compound; symmetry; theory; result
Ba2AlRuO6; Fm-3m; r²SCAN + SOC; "anisotropy constant K 0.26 MJ/m³; MAE 0.20 meV per magnetic atom"
monoclinic Fe₂Pt₈In; C2/m, no. 12; r²SCAN + SOC; "anisotropy constant K 4.37 MJ/m³; MAE 2.3 meV per magnetic atom; anisotropy field Ba 18 T; magnetic hardness parameter κ 3.89; upper limit of the energy product 72 kJ/m³; spin magnetization μ₀M 0.60 T"
Fe6Zn2C; P4/mmm; r²SCAN + SOC; "anisotropy constant K 1.02 MJ/m³; MAE 0.11 meV per magnetic atom; magnetic hardness parameter κ 0.68; upper limit of the energy product 546 kJ/m³; spin magnetization μ₀M 1.66 T"
Mn2BiTe; P-6m2; r²SCAN + SOC; "anisotropy constant K -14.1 MJ/m³; MAE -4.3 meV per magnetic atom"
tetragonal YFeGa₅; P4/mmm, no. 123; r²SCAN + SOC; "anisotropy constant K -0.32 MJ/m³; MAE -0.25 meV per magnetic atom"
trigonal MgCoTeO₆; P312, no. 149; r²SCAN + SOC; "anisotropy constant K 0.19 MJ/m³; MAE 0.11 meV per magnetic atom"
tetragonal Cr₃NiIr₄; I4/mmm, no. 139; r²SCAN + SOC; "anisotropy constant K -8.68 MJ/m³; MAE -1.9 meV per magnetic atom"
hexagonal Ti₆AuBi₂; P6̄2m, no. 189; r²SCAN + SOC; "anisotropy constant K 0.12 MJ/m³; MAE 0.063 meV per magnetic atom"
Cr2Fe3Al3; Immm; r²SCAN + SOC; "anisotropy constant K 1.21 MJ/m³; MAE 0.15 meV per magnetic atom"
rhombohedral Zr₂V₃Fe; R3̄m, no. 166; r²SCAN + SOC; "anisotropy constant K -0.72 MJ/m³; MAE -0.11 meV per magnetic atom; spin magnetization μ₀M 0.14 T"
Fe4Ni5Pt2; C2/m; r²SCAN + SOC; "anisotropy constant K 0.68 MJ/m³; MAE 0.063 meV per magnetic atom; anisotropy field Ba 1.2 T; magnetic hardness parameter κ 0.65; upper limit of the energy product 408 kJ/m³; spin magnetization μ₀M 1.43 T"
VIr3Al2; P4/mmm; r²SCAN + SOC; "anisotropy constant K 0.59 MJ/m³; MAE 0.30 meV per magnetic atom"
tetragonal AgV₂Te₄; I4₁/amd, no. 141; r²SCAN + SOC; "anisotropy constant K -0.31 MJ/m³; MAE -0.18 meV per magnetic atom; spin magnetization μ₀M 0.22 T"
Zr2FeNiIr2Al2; P-4m2; r²SCAN + SOC; "anisotropy constant K 1.72 MJ/m³; MAE 1.3 meV per magnetic atom"
tetragonal MnCuAu₅; P4/mmm, no. 123; r²SCAN + SOC; "anisotropy constant K 0.85 MJ/m³; MAE 0.64 meV per magnetic atom"
monoclinic Ti₈AuSn₂; C2/m, no. 12; r²SCAN + SOC; "anisotropy constant K 0.57 MJ/m³; MAE 0.087 meV per magnetic atom"
La2CrN3; Immm; r²SCAN + SOC; "anisotropy constant K 0.24 MJ/m³; MAE 0.14 meV per magnetic atom"
orthorhombic V₆MoCr; Cmmm, no. 65; r²SCAN + SOC; "anisotropy constant K 0.095 MJ/m³; MAE 0.021 meV per magnetic atom"
Ru2MnAl; P4/mmm; r²SCAN + SOC; "anisotropy constant K 0.99 MJ/m³; MAE 0.33 meV per magnetic atom"